Calculated properties

cubic ZnSe
functional: Stillinger-Weber (force field)
cell volume: 182.2 Å³
number of atoms in the cell: 8

SnSiGe2 [P-4m2, no. 115]
functional: DFT (PBEsol)
cell volume: 98.40 Å³
number of formula units Z: 1

HfGeO4 [C2/m, no. 12]
functional: MACE-MPA-0 (machine-learned potential)
cell volume: 313.6 Å³
number of formula units Z: 4
volume per atom: 13.07 Å³

LiHgMoO4 [P-1, no. 2]
functional: DFT (PBEsol)
cell volume: 210.3 Å³
number of atoms in the cell: 14
volume per atom: 15.02 Å³

SnZn3Te4 [P-43m, no. 215]
functional: DFT (r2SCAN)
cell volume: 261.1 Å³
number of atoms in the cell: 8

SrTi2As2O [P4/mmm, no. 123]
functional: DFT (r2SCAN)
cell volume: 114.9 Å³
number of atoms in the cell: 6
volume per atom: 19.15 Å³

Ba3O [Cmme, no. 67]
functional: DFT (r2SCAN)
cell volume (16 atoms): 887.5 Å³

CuAu-ordered In0.5Ga0.5Sb
functional: DFT-LDA
cell volume: 121.8 Å³
number of atoms in the cell: 4

Sr2BeSb2 [Cmc2_1, no. 36]
functional: DFT (r2SCAN)
cell volume: 641.5 Å³
number of atoms in the cell: 20

CsScSnSe3 [Cmcm, no. 63]
functional: r²SCAN+rVV10
cell volume: 810.7 Å³
number of formula units Z: 4

Cu6MoO8 [Pm-3, no. 200]
functional: DFT (r2SCAN)
cell volume (Z = 1): 160.3 Å³

ScNiPt3Au [R3m, no. 160]
functional: r²SCAN+rVV10
cell volume (hexagonal axes, 18 atoms): 283.9 Å³

Pt4Pd [R-3m, no. 166]
functional: hybrid DFT (HSE06)
cell volume (hexagonal axes, Z = 3): 225.9 Å³
volume per atom: 15.06 Å³

CrRh12Zn3 [P4/mmm, no. 123]
functional: PET-OMat-S (machine-learned potential)
cell volume (Z = 1): 222.1 Å³

CrRh [Pmma, no. 51]
functional: PET-OMat-S (machine-learned potential)
cell volume: 51.28 Å³
number of atoms in the cell: 4
volume per atom: 12.82 Å³

AgAsSe2 [R-3m, no. 166]
functional: BEEF-vdW
cell volume (hexagonal axes, Z = 3): 272.0 Å³

RbCaF3 [Pm-3m, no. 221]
functional: hybrid DFT (HSE06)
cell volume: 89.85 Å³
number of atoms in the cell: 5

Zr4SiC3 [P6_3/mmc, no. 194]
functional: DFT (r2SCAN)
cell volume: 234.9 Å³
number of formula units Z: 2

In4GaN4As [I-4m2, no. 119]
functional: DFT (r2SCAN)
cell volume: 335.2 Å³
number of atoms in the cell: 20
volume per atom: 16.76 Å³

AlGa3P3N [R3m]
functional: PET-OMAD-S (machine-learned potential)
cell volume (hexagonal axes): 421.2 Å³
number of formula units Z: 3

BaNiSnGe2 [Fmm2, no. 42]
functional: SevenNet-l3i5 (machine-learned potential)
cell volume (20 atoms): 454.9 Å³
volume per atom: 22.75 Å³

SrHg2In [Cmcm, no. 63]
functional: r²SCAN+rVV10
cell volume: 426.7 Å³
number of formula units Z: 4

Cr6AlGe [Pm-3, no. 200]
functional: MACE-MPA-0 (machine-learned potential)
cell volume (Z = 1): 96.93 Å³
volume per atom: 12.12 Å³

YScS3 [Pnma, no. 62]
functional: DFT (r2SCAN)
cell volume: 426.2 Å³
number of formula units Z: 4

Ti3Co [Immm]
functional: r²SCAN-L
cell volume: 118.6 Å³
number of atoms in the cell: 8
volume per atom: 14.83 Å³

ordered Sc0.6Ga0.4N [I4/mmm, no. 139]
functional: PET-OMAD-S (machine-learned potential)
cell volume (20 atoms): 211.4 Å³

Be3As2 [P-4m2, no. 115]
functional: DFT (r2SCAN)
cell volume: 73.45 Å³
number of atoms in the cell: 5
volume per atom: 14.69 Å³

CsNaSbCl6 [P312, no. 149]
functional: r²SCAN+rVV10
cell volume: 311.2 Å³
number of atoms in the cell: 9

NaCo2ScO6 [Pmc2_1, no. 26]
functional: DFT (r2SCAN)
cell volume: 185.0 Å³
number of formula units Z: 2

NaLiZnO2 [P3m1]
functional: WC
cell volume: 54.15 Å³
number of atoms in the cell: 5
volume per atom: 10.83 Å³

MgNb2S6 [P42/mnm]
functional: SevenNet-0 (machine-learned potential)
cell volume: 389.6 Å³
number of formula units Z: 2

PbGe2S3 [P2_1/m, no. 11]
functional: PET-OMat-S (machine-learned potential)
remark: doubtful: it relaxed to a cell whose proportions differ from the given one's by over 8%
cell volume (Z = 2): 303.6 Å³
volume per atom: 25.30 Å³